| crystal | symmetry | theory | average altermagnetic spin splitting (HSE06) [eV] |
|---|---|---|---|
| NH4CrCl3 | Pnma | a test of r²SCAN+rVV10's magnetic order (no splitting calculated) | 0.000 |
| CoTaO4 | I4_1md, No. 109 | HSE06 hybrid DFT | 0.067 |